Computed values

MACE-MPA-0 (machine-learned potential) run on InGaO3 (R-3) finished: unit cell volume (hexagonal axes) = 346.2 Å³, number of atoms in the cell = 30
SCAN run on Pt (Fm-3m) finished: unit cell volume = 59.14 Å³, number of atoms in the cell = 4